Simulation summary

Calculations on In3Al2P5 in No. 44 with SevenNet-0 (machine-learned potential) yield a cell volume V of 478.3 Å³, a number of atoms in the cell of 20 and a volume per atom of 23.92 Å³.
Calculations on Ag4CuNiSn2 in No. 6 with GGA-PBE yield a volume of the unit cell (8 atoms) of 140.7 Å³.
With revTPSS, we obtain for IrSi64 in R-3m a volume of the conventional unit cell (hexagonal axes) of 3890 Å³ and a number of atoms in the cell of 195.
With HSE06+D3(BJ), we obtain for TiW3S5Te3 in No. 156 a unit cell volume of 230.0 Å³, a number of formula units Z of 1 and a volume per atom of 19.16 Å³.
With vdW-DF-cx, we obtain for boron nitride (BN) in No. 42 a cell volume of 69.42 Å³ and a number of atoms in the cell of 8.
Calculations on Li4PbSb2 in No. 166 with PET-MAD-S 1.6 (machine-learned potential) yield a unit cell volume (hexagonal axes, 21 atoms) of 470.0 Å³.
With r²SCAN+U, we obtain for Mn16O31 in No. 38 a conventional cell volume (94 atoms) of 897.7 Å³.
With r²SCAN, we obtain for La5Ru2Pt in No. 140 a volume of the conventional unit cell (Z = 4) of 849.3 Å³.